We ran vdW-DF2 on the (010) surface plane of Sr3Mg2Au3Sn intermetallic (Amm2, no. 38) (13.5 Å film) (remark: doubtful: it includes the strain energy of another functional's geometry) and found that its surface energy is 0.93 J/m2. When the (100) surface plane of strontium manganese niobium oxide (Sr2MnNbO6) (I4/m, no. 87) (outermost layer 2 O, subsurface Sr2MnNbO2) is calculated with r2SCAN meta-GGA, the surface energy is 1.02 J/m2. We ran r2SCAN+rVV10 on the (001) surface plane of nickel metasilicate (C2/c, no. 15) (4.9 Å film) (remark: doubtful: the cells may differ in a second way, such as a distortion that only some of them made, so their differences needn't come from the stated change) and found that its surface energy is 1.47 J/m2. When the (100) surface plane of yttrium palladium silicide (Y5Pd4Si6) (Immm, no. 71) (outermost layer Y5Pd4Si6, subsurface Y5Pd4Si6) is calculated with r2SCAN meta-GGA, the surface energy is 1.79 J/m2. We ran DFT-LDA on the (100) surface plane of Fe1 O6 Sb2 (P42/mnm, no. 136) (7.0 Å film) (remark: doubtful: it includes the strain energy of another functional's geometry) and found that its surface energy is 1.31 J/m2. We ran r2SCAN meta-GGA on the (10-10) surface of Sc2Co3Si (P63/mmc) (12.9 Å film) (remark: doubtful: it includes the strain energy of another functional's geometry) and found that its surface energy is 2.25 J/m2. When the (011) surface plane of aluminium orthovanadate (F-43m, no. 216) is calculated with r2SCAN meta-GGA, the surface energy is 0.82 J/m2. We ran vdW-DF-cx on the (11-20) surface plane of palladium monotelluride (R3m, no. 160) (11.0 Å film) (remark: doubtful: it includes the strain energy of another functional's geometry) and found that its surface energy is 0.71 J/m2. We ran r2SCAN meta-GGA on the (100) surface plane of Cr2Rh5 intermetallic (C2/c, no. 15) and found that its surface energy is 2.58 J/m2. We ran r2SCAN meta-GGA on the (011) surface plane of zirconium nickel ruthenium silicide (Zr2NiRuSi2) (Pmc21, no. 26) (no spin) and found that its surface energy is 1.98 J/m2. When the (210) surface plane of C8 Ge1 Si7 (P-4m2, no. 115) is calculated with r2SCAN meta-GGA, the surface energy is 3.46 J/m2. When the (331) surface plane of zirconium dialuminide (Fd-3m, no. 227) is calculated with r2SCAN meta-GGA, the surface energy is 1.89 J/m2. We ran r2SCAN meta-GGA on the (301) surface of UPt8 (I4/mmm) and found that its surface energy is 1.60 J/m2. We ran r2SCAN meta-GGA on the (11-1) surface plane of monostrontium ruthenate (P21/m, no. 11) (outermost layer O, subsurface O) and found that its surface energy is 1.16 J/m2. We ran r2SCAN meta-GGA on the (112) surface plane of Y2Au6In intermetallic (I4/mmm, no. 139) and found that its surface energy is 0.85 J/m2. When the (10-10) surface plane of MnCuGa intermetallic (P63/mmc, no. 194) (10.6 Å film) is calculated with BEEF-vdW (remark: doubtful: it includes the strain energy of another functional's geometry), the surface energy is 1.48 J/m2.